## triclinic C22H36F8I2N2O2 (space group No. 2)
r²SCAN+rVV10 results
cell volume (72 atoms): 683.3 Å³
volume per atom: 9.490 Å³